At the DFT-r2SCAN level, Rb2TcF6 [P-3m1] shows a distance to the next valence band of its spin of 0.00 eV.